| Formula | Space group | System | Theory | Remark | Result | measured |
|---|---|---|---|---|---|---|
| triclinic C$_{22}$H$_{24}$O$_{16}$Pr$_{2}$ | P$\bar{1}$ | - | r2SCAN+rVV10 | - | nearest-neighbour H–O distance 0.98 Å; nearest-neighbour H–C distance 1.08 Å; nearest-neighbour C–O distance 1.25 Å; minimum C–C interatomic distance 1.39 Å; nearest-neighbour Pr–O distance 2.35 Å | - |
| SrLa2O4 | Pnma | at 300 K | DFT-r2SCAN | - | phonon frequency below which 50% of the heat is carried for a grain size of 100 nm 71 cm⁻¹; phonon frequency below which 90% of the heat is carried for a grain size of 100 nm 258 cm⁻¹ | - |
| tetragonal Cu$_{6}$Sr$_{2}$Ge$_{2}$P$_{3}$ | I4/mmm | - | DFT-r2SCAN | - | Sr 4d contribution to N(E$_{F}$) in states per eV per Sr atom 0.19; Cu 3d contribution to N(E$_{F}$) in states per eV per Cu atom 0.12; Ge 4s contribution to N(E$_{F}$) in states per eV per Ge atom 0.034; Ge 4p contribution to N(E$_{F}$) in states per eV per Ge atom 0.46; P 3p contribution to N(E$_{F}$) in states per eV per P atom 0.23 | - |
| melt-quenched amorphous Si:H (65 at.% Si and 35 at.% H, 1.953 g/cc) | - | - | r2SCAN+rVV10 | a learned potential made the glass | modulus of elasticity 68.438 GPa; average number of nearest neighbors per atom 4.000; avg. bond length 2.348 Å; formation energy E$_{f}$ 0.198 eV/atom; hydrostatic stress (compression positive) 1.025 GPa | - |
| cubic CdO$_{2}$ | Pa$\bar{3}$ | under biaxial strain of -1.2% in the (110) plane | PET-OMAD-S (machine-learned potential) | - | average volume per atom 12.3 A^3/atom | - |
| orthorhombic Sn$_{2}$ScLa$_{2}$ | Immm | - | DFT-r2SCAN | - | average volume per atom 30.8 A^3/atom | - |
| Ba3SrAl8 | R3m | - | DFT-r2SCAN | - | width of the energy range where the principal components of Re ε differ in sign 0.00 eV; average interband dielectric loss factor ε″ over the 800–2500 nm band 38 | - |
| Si$_{1-x}$Ge$_{x}$ (x = 0.755) | Fd$\bar{3}$m | random mixed crystal | DFT-r2SCAN | - | average volume per atom 22.1 A^3/atom | - |
| orthorhombic CrOF | Cmcm | - | r2SCAN + SOC | - | spin magnetization 0.93 T | - |
| AgGa(Te$_{1-x}$S$_{x}$)$_{2}$ (x = 0.9) | I$\bar{4}$2d | random mixed crystal | r2SCAN+rVV10 | - | formation energy -0.58 eV/atom | - |
| monoclinic NpPb$_{2}$NaTe$_{4}$ | P2/m | - | r2SCAN+rVV10 | - | electron effective mass m$_{n}$* (density of states) 9.2 m_0; N$_{c}$ at 300 K 7e+20 cm^-3; E(next same-spin CB) − E(lowest CB) 0.02 eV; hole effective mass 0.59 m_0; density-of-states mass m$_{d}$* for holes 0.96 m_0; N$_{v}$ at 300 K 2.4e+19 cm^-3 | - |
| orthorhombic Sc$_{2}$Te$_{3}$ | Fddd | T = 600 K | r2SCAN+rVV10 | - | phonon frequency at which cumulative κ$_{lat}$ reaches 50% of the total 35 cm⁻¹; phonon frequency at which cumulative κ$_{lat}$ reaches 90% of the total 82 cm⁻¹ | - |
| monoclinic Cr$_{2}$FeS$_{4}$ | C2/m | - | DFT-r2SCAN | - | density 4.06 g/cm3 | Cr2FeS4 (daubréelite, Fd-3m): density 3.81 g/cm³ (measured density, natural mineral) |
| NaNbS2 | P63/mmc | - | r2SCAN + SOC | The undoped crystal's own electrons and holes change the coefficient by 10 μV/K or more up to 10¹⁹ per cm³ at 900 K, and the second set's often at heavier doping and lower temperature too. Those values hang on the gap, and on giving electrons and holes the same relaxation time. r2SCAN usually makes a gap too narrow. HSE06 gives these bands a gap of 1.12 eV | S$_{a}$ (undoped, 600 K) -24 μV/K | - |
| orthorhombic ScCuSrS$_{3}$ | Cmcm | - | HSE06 + SOC | - | intrinsic carrier density at 900 K 6.7e+14 cm^-3 | - |
| K4Cu3Br10 | I4/mmm | - | r2SCAN+rVV10 | has imaginary modes; may be too low, without LO-TO splitting | largest phonon frequency in the Brillouin zone 193 cm⁻¹ | - |
| Tl(0001) bonded to Sn-ended 211 MAX-structured Zr$_{2}$SnC(0001) | - | - | r2SCAN+rVV10 | - | work of separation (WoS) 1.39 J/m^2; effective work of adhesion min(W$_{sep}$, 2γ_metal) 0.938 J/m^2; Young's contact angle 0 deg; separation between the metal and substrate slabs 2.91 Å | - |
| hexagonal Sc$_{2}$S | P6$_{3}$/mmc | - | DFT-r2SCAN | - | volume-specific absorption cross-section σ$_{abs}$/V of a small sphere in H₂O (400–700 nm) 20 μm²/μm³; volume-specific absorption cross-section σ$_{abs}$/V of a small sphere in H₂O (700–1350 nm) 6.9 μm²/μm³ | - |
| a-SiO$_{2}$/largely crystalline HfO$_{2}$ with a layer of (Gd,Ho)O$_{x}$, Gd:Ho = 50:50 | - | - | r2SCAN with HSE06's opening | a learned potential made the glass; 4f levels left out | calculated band gap E$_{g}$ of the slab 5.050 eV | - |
| In2Sb2S3Se3 | R3m | - | r2SCAN+D3(BJ) | - | min. optical phonon freq. at Γ (imag. as negative) 18.67 cm⁻¹ | - |
| cubic GaRuCoNb | F$\bar{4}$3m | - | r2SCAN + SOC | - | magnetic anisotropy constant K -0.32 MJ/m³; MCA energy -0.11 meV per magnetic atom | - |
| cubic Zn$_{2}$AuZr | F$\bar{4}$3m | (110) surface plane, 11.4 Å thin film | DFT-r2SCAN | - | vacuum work function 4.31 eV | - |
| monoclinic Pu$_{2}$CaBr$_{6}$ | C2/m | - | r2SCAN+rVV10 | - | local magnetic moment on Pu 5.48 μ_B | - |
| cubic Yb$_{4}$As$_{3}$ | - | - | r2SCAN+rVV10 | - | Yb 5d contribution to N(E$_{F}$) in states per eV per Yb atom 0.093; Yb 4f contribution to N(E$_{F}$) in states per eV per Yb atom 3.45; As 4s contribution to N(E$_{F}$) in states per eV per As atom 0.005; As 4p contribution to N(E$_{F}$) in states per eV per As atom 0.095 | - |